Calculations on Pm-3m LaCd(100) on I4/mmm Y2BiO2(001) with r2SCAN+rVV10 yield a work of separation (WoS) of 2.91 J/m2, a shortest interatomic distance across the interface of 3.30 Å and a contact potential difference of -2.30 eV.